DFT results

1. rhombohedral CdAl₄Sb₄S [No. 160]: r2SCAN and r2SCAN+rVV10 highest polar longitudinal frequency 456 cm-1
2. tetragonal Ba₃Zr₂O₇ [No. 139]: r2SCAN highest polar longitudinal frequency 678 cm-1
3. monoclinic ordered Sc₀.₂₅Al₀.₇₅N [No. 8]: r2SCAN highest polar longitudinal frequency 869 cm-1
4. rhombohedral Y(HCO₂)₃ [No. 160]: r2SCAN highest polar longitudinal frequency 3068 cm-1
5. triclinic SrAg₂SnSe₃S [No. 1]: r2SCAN and r2SCAN+rVV10 highest polar longitudinal frequency 354 cm-1
6. trigonal CaCoRuO₆ [No. 149]: PBEsol+U highest polar longitudinal frequency 665 cm-1
7. tetragonal HgBeSe₂ [No. 115]: r2SCAN highest polar longitudinal frequency 503 cm-1
8. orthorhombic CaPdP₂O₇ [No. 74]: r2SCAN highest polar longitudinal frequency 1277 cm-1